tetragonal Ti5Mo4Al (space group #123) / r2SCAN meta-GGA / cell volume V (10 atoms) 158.5 Å³
hexagonal LaTh2 (space group #191) / DFT (PBE) / cell volume V (3 atoms) 103.9 Å³
trigonal Cd2SCl2 (space group #164) / r²SCAN+D3(BJ) / cell volume V (Z = 1) 113.9 Å³
triclinic NiFeHfO5 (space group #2) / r²SCAN+U / cell volume V (Z = 2) 172.5 Å³
monoclinic MnRuAs4 (space group #10) / r2SCAN meta-GGA / cell volume V 103.3 Å³ / number of formula units Z 1
monoclinic Cu2Nb7TcO20F (space group #8) / r2SCAN meta-GGA / cell volume V (62 atoms) 683.9 Å³ / volume per atom 11.03 Å³
tetragonal TiRu2RhAl2 (space group #99) / HSE06 hybrid DFT / cell volume V (6 atoms) 81.27 Å³
tetragonal Ti2Pt (space group #139) / r2SCAN meta-GGA / cell volume V (Z = 2) 95.18 Å³
rhombohedral MgCd2ZnS4 (space group #160) / SevenNet-0 (machine-learned potential) / cell volume V (hexagonal axes) 573.5 Å³ / number of formula units Z 3 / volume per atom 23.89 Å³
tetragonal LaLu2Cu (space group #99) / DFT-LDA / cell volume V 95.84 Å³ / number of formula units Z 1
tetragonal ZrVRh6 (space group #123) / r2SCAN meta-GGA / cell volume V (Z = 1) 114.5 Å³
orthorhombic GeSiCSn (space group #25) / rev-vdW-DF2 / cell volume V (Z = 1) 75.12 Å³
trigonal VMoP2 (space group #164) / r2SCAN meta-GGA / cell volume V (Z = 1) 55.21 Å³
tetragonal NiAs2O4 (space group #135) / r²SCAN+U / cell volume V (Z = 4) 385.3 Å³
tetragonal Pt3AuZn2 (space group #123) / r2SCAN meta-GGA / cell volume V 89.33 Å³ / number of formula units Z 1
rock-salt CaTe (space group Fm-3m) / r2SCAN meta-GGA / cell volume V (Z = 4) 259.7 Å³
K4CuP2S8 (space group P-1) / r²SCAN+rVV10 / cell volume V 376.8 Å³ / number of atoms in the cell 15 / volume per atom 25.12 Å³
orthorhombic WIr5Pd2 (space group #69) / MACE-MPA-0 (machine-learned potential) / cell volume V 471.8 Å³ / number of formula units Z 4
orthorhombic KCuZnS2 (space group #67) / r2SCAN meta-GGA / cell volume V (Z = 4) 441.2 Å³
orthorhombic BiInF8 (space group #65) / HSE06+D3 / cell volume V (20 atoms) 283.6 Å³
triclinic Ho3NbO7 (space group #2) / r2SCAN meta-GGA / cell volume V 286.7 Å³ / number of formula units Z 2 / volume per atom 13.03 Å³
tetragonal Sn2SbNbO6 (space group #123) / DFT (PBE) / cell volume V (Z = 1) 143.4 Å³
tetragonal Hf3ZrZn2In2 (space group #107) / PET-OMAD-S (machine-learned potential) / cell volume V 307.3 Å³ / number of formula units Z 2
tetragonal In2Ga5N7 (space group #119) / DFT (PBEsol) / cell volume V (28 atoms) 348.7 Å³
CsCl-type CoAl / DFT (PBEsol) / cell volume V 22.60 Å³ / number of formula units Z 1 / volume per atom 11.30 Å³
tetragonal Ti4Au4N3 (space group #123) / r2SCAN meta-GGA / cell volume V 153.3 Å³ / number of formula units Z 1
tetragonal Be2SiP2S (space group #119) / r2SCAN meta-GGA / cell volume V (12 atoms) 191.8 Å³
cubic Li2Ti3TaO8 (space group #212) / DFT (PBEsol) / cell volume V 600.8 Å³ / number of formula units Z 4
cubic Cu (space group #225) / rSCAN / cell volume V 45.93 Å³ / number of atoms in the cell 4
tetragonal TaNb2Si2 (space group #127) / DFT (PBEsol) / cell volume V 155.2 Å³ / number of atoms in the cell 10
orthorhombic LaBi2 (space group #62) / r²SCAN+rVV10 / cell volume V (Z = 4) 386.4 Å³ / volume per atom 32.20 Å³
cubic ordered K0.75Na0.25I (space group #221) / PET-OMAD-S (machine-learned potential) / cell volume V (8 atoms) 325.5 Å³